r2SCAN+D3 run on Te79Si11Ge10 glass (remark: a learned potential made the glass) finished: formation energy per atom (ΔE_f) = 0.066 eV per atom